Simulation summary

crystal, symmetry, method, volume [Å³ per atom]
La2C2F, C2/c, r2SCAN meta-GGA, 19.2
RbAu4Sb4, P4_2/nmc, r²SCAN+rVV10, 25.8